First-principles data

Y2Zn17 [R-3m] by DFT-r2SCAN => CV at 50 K 165 J/(mol K), CV at 100 K 338 J/(mol K), CV at 200 K 431 J/(mol K), CV at 298 K 454 J/(mol K), CV at 600 K 469 J/(mol K), CV at 1000 K 471 J/(mol K)
Sr9Cu2Zn4O14 [C2/m] by DFT-r2SCAN => CV at 50 K 136 J/(mol K), CV at 100 K 334 J/(mol K), CV at 200 K 536 J/(mol K), CV at 298 K 621 J/(mol K), CV at 600 K 693 J/(mol K), CV at 1000 K 713 J/(mol K)
AgCuZnF6 [P-31c] by DFT-r2SCAN => CV at 50 K 45.0 J/(mol K), CV at 100 K 103.5 J/(mol K), CV at 200 K 170.1 J/(mol K), CV at 298 K 196.2 J/(mol K), CV at 600 K 216.9 J/(mol K), CV at 1000 K 221.4 J/(mol K)
CsAuSe3 [C2/c] by r2SCAN+rVV10 => CV at 50 K 70.5 J/(mol K), CV at 100 K 99.5 J/(mol K), CV at 200 K 116.5 J/(mol K), CV at 298 K 121.0 J/(mol K), CV at 600 K 123.5 J/(mol K), CV at 1000 K 124.5 J/(mol K)
PbPa2O6 [P-3m1] by DFT-r2SCAN => CV at 50 K 45.0 J/(mol K), CV at 100 K 93.6 J/(mol K), CV at 200 K 156.6 J/(mol K), CV at 298 K 186.3 J/(mol K), CV at 600 K 213.3 J/(mol K), CV at 1000 K 220.5 J/(mol K)
ZnGeF4 [P-1] by r2SCAN+rVV10 => CV at 50 K 33.0 J/(mol K), CV at 100 K 71.4 J/(mol K), CV at 200 K 113.4 J/(mol K), CV at 298 K 130.2 J/(mol K), CV at 600 K 144.0 J/(mol K), CV at 1000 K 147.6 J/(mol K)
Ni7Zn6Ge2 [Fd-3m] by DFT-r2SCAN => CV at 50 K 92 J/(mol K), CV at 100 K 230 J/(mol K), CV at 200 K 326 J/(mol K), CV at 298 K 351 J/(mol K), CV at 600 K 368 J/(mol K), CV at 1000 K 372 J/(mol K)
A-site-ordered perovskite ErCu3Fe4O12 by r2SCAN+U => CV at 50 K 48 J/(mol K), CV at 100 K 142 J/(mol K), CV at 200 K 296 J/(mol K), CV at 298 K 380 J/(mol K), CV at 600 K 462 J/(mol K), CV at 1000 K 486 J/(mol K)
tugtupite (Na4BeAlSi4O12Cl) by DFT-r2SCAN => CV at 50 K 60 J/(mol K), CV at 100 K 166 J/(mol K), CV at 200 K 301 J/(mol K), CV at 298 K 386 J/(mol K), CV at 600 K 501 J/(mol K), CV at 1000 K 545 J/(mol K)
RbCr(SO4)2 [P-3] by r2SCAN+U => CV at 50 K 42 J/(mol K), CV at 100 K 90 J/(mol K), CV at 200 K 154 J/(mol K), CV at 298 K 194 J/(mol K), CV at 600 K 257 J/(mol K), CV at 1000 K 281 J/(mol K)
ordered Mg0.5Zn0.5O [P3m1] by DFT-r2SCAN => CV at 50 K 5.2 J/(mol K), CV at 100 K 14.2 J/(mol K), CV at 200 K 29.4 J/(mol K), CV at 298 K 38.0 J/(mol K), CV at 600 K 46.4 J/(mol K), CV at 1000 K 48.6 J/(mol K)
Zr6Pd7Al16 [Fm-3m] by DFT-r2SCAN => CV at 50 K 128 J/(mol K), CV at 100 K 357 J/(mol K), CV at 200 K 577 J/(mol K), CV at 298 K 650 J/(mol K), CV at 600 K 705 J/(mol K), CV at 1000 K 716 J/(mol K)
MgScMoO4 [Imma] by r2SCAN+U => CV at 50 K 11.2 J/(mol K), CV at 100 K 40.6 J/(mol K), CV at 200 K 100.1 J/(mol K), CV at 298 K 131.6 J/(mol K), CV at 600 K 161.7 J/(mol K), CV at 1000 K 170.1 J/(mol K)
Sr2Ni(SeO3)3 [P-1] by r2SCAN+U => CV at 50 K 70 J/(mol K), CV at 100 K 154 J/(mol K), CV at 200 K 244 J/(mol K), CV at 298 K 292 J/(mol K), CV at 600 K 346 J/(mol K), CV at 1000 K 363 J/(mol K)
Li2O2 [C2/m] by DFT-r2SCAN => CV at 50 K 4.0 J/(mol K), CV at 100 K 20.0 J/(mol K), CV at 200 K 53.2 J/(mol K), CV at 298 K 71.6 J/(mol K), CV at 600 K 90.8 J/(mol K), CV at 1000 K 96.4 J/(mol K); vs experimental value: Li2O2 (P63/mmc): heat capacity 70.6 J/(mol K) (298 K)
ordered Sr0.8Ca0.2S [I4/mmm] by r2SCAN+rVV10 => CV at 50 K 12.8 J/(mol K), CV at 100 K 31.2 J/(mol K), CV at 200 K 43.6 J/(mol K), CV at 298 K 47.0 J/(mol K), CV at 600 K 49.2 J/(mol K), CV at 1000 K 49.6 J/(mol K)
Sr6Se5S [C2/m] by r2SCAN+rVV10 => CV at 50 K 119 J/(mol K), CV at 100 K 227 J/(mol K), CV at 200 K 278 J/(mol K), CV at 298 K 289 J/(mol K), CV at 600 K 296 J/(mol K), CV at 1000 K 299 J/(mol K)
orthorhombic lead zirconate (PbZrO3) by DFT-r2SCAN => CV at 50 K 28.0 J/(mol K), CV at 100 K 56.0 J/(mol K), CV at 200 K 89.5 J/(mol K), CV at 298 K 104.5 J/(mol K), CV at 600 K 118.5 J/(mol K), CV at 1000 K 122.5 J/(mol K)
Cs2BeTe2 [Ibam] by r2SCAN+rVV10 => CV at 50 K 71.5 J/(mol K), CV at 100 K 94.5 J/(mol K), CV at 200 K 111.5 J/(mol K), CV at 298 K 118.0 J/(mol K), CV at 600 K 123.0 J/(mol K), CV at 1000 K 124.0 J/(mol K)
cadmium sulfide (CdS) [P63mc] by r2SCAN+rVV10 => CV at 50 K 17.6 J/(mol K), CV at 100 K 30.2 J/(mol K), CV at 200 K 42.4 J/(mol K), CV at 298 K 46.2 J/(mol K), CV at 600 K 49.0 J/(mol K), CV at 1000 K 49.6 J/(mol K); vs experimental value: CdS (wurtzite, P63mc): heat capacity 48.6 J/(mol K) (single crystal, 298 K)
NiCoCrO4 [P4122] by r2SCAN+U => CV at 50 K 10.5 J/(mol K), CV at 100 K 42.0 J/(mol K), CV at 200 K 100.1 J/(mol K), CV at 298 K 131.6 J/(mol K), CV at 600 K 161.7 J/(mol K), CV at 1000 K 169.4 J/(mol K)
AgZnGaTe3 [Cm] by r2SCAN+rVV10 => CV at 50 K 69.0 J/(mol K), CV at 100 K 114.0 J/(mol K), CV at 200 K 138.6 J/(mol K), CV at 298 K 144.6 J/(mol K), CV at 600 K 148.2 J/(mol K), CV at 1000 K 149.4 J/(mol K)
BaZnAsF [P4/nmm] by DFT-r2SCAN => CV at 50 K 34.8 J/(mol K), CV at 100 K 68.4 J/(mol K), CV at 200 K 89.6 J/(mol K), CV at 298 K 94.8 J/(mol K), CV at 600 K 98.4 J/(mol K), CV at 1000 K 99.2 J/(mol K)
mu-Mo6Co7 by DFT-r2SCAN => CV at 50 K 68 J/(mol K), CV at 100 K 187 J/(mol K), CV at 200 K 277 J/(mol K), CV at 298 K 302 J/(mol K), CV at 600 K 318 J/(mol K), CV at 1000 K 322 J/(mol K)
Ba2SrI6 [P-62m] by r2SCAN+rVV10 => CV at 50 K 155.7 J/(mol K), CV at 100 K 202.5 J/(mol K), CV at 200 K 218.7 J/(mol K), CV at 298 K 222.3 J/(mol K), CV at 600 K 224.1 J/(mol K), CV at 1000 K 224.1 J/(mol K)
LiPr2(CN2)2F3 [C2/c] by DFT-r2SCAN => CV at 50 K 34 J/(mol K), CV at 100 K 102 J/(mol K), CV at 200 K 186 J/(mol K), CV at 298 K 222 J/(mol K), CV at 600 K 263 J/(mol K), CV at 1000 K 282 J/(mol K)
Cu2MgSiSe2S2 [Fmm2] by DFT-r2SCAN => CV at 50 K 52.8 J/(mol K), CV at 100 K 107.2 J/(mol K), CV at 200 K 160.0 J/(mol K), CV at 298 K 179.2 J/(mol K), CV at 600 K 193.6 J/(mol K), CV at 1000 K 197.6 J/(mol K)
BaGeSe3 [Cmce] by r2SCAN+rVV10 => CV at 50 K 58.5 J/(mol K), CV at 100 K 92.0 J/(mol K), CV at 200 K 113.5 J/(mol K), CV at 298 K 119.0 J/(mol K), CV at 600 K 123.5 J/(mol K), CV at 1000 K 124.0 J/(mol K)
K2Ca3Si3O10 [C2/c] by DFT-r2SCAN => CV at 50 K 50 J/(mol K), CV at 100 K 148 J/(mol K), CV at 200 K 265 J/(mol K), CV at 298 K 326 J/(mol K), CV at 600 K 403 J/(mol K), CV at 1000 K 430 J/(mol K)
Ba2TmInSe5 [Cmc21] by r2SCAN+rVV10 => CV at 50 K 104.4 J/(mol K), CV at 100 K 174.6 J/(mol K), CV at 200 K 209.7 J/(mol K), CV at 298 K 217.8 J/(mol K), CV at 600 K 222.3 J/(mol K), CV at 1000 K 224.1 J/(mol K)
HgInAsSe [R3m] by r2SCAN+rVV10 => CV at 50 K 46.0 J/(mol K), CV at 100 K 74.0 J/(mol K), CV at 200 K 91.6 J/(mol K), CV at 298 K 96.0 J/(mol K), CV at 600 K 98.8 J/(mol K), CV at 1000 K 99.6 J/(mol K)
CaSiTeO6 [P312] by DFT-r2SCAN => CV at 50 K 14.4 J/(mol K), CV at 100 K 47.7 J/(mol K), CV at 200 K 109.8 J/(mol K), CV at 298 K 151.2 J/(mol K), CV at 600 K 200.7 J/(mol K), CV at 1000 K 215.1 J/(mol K)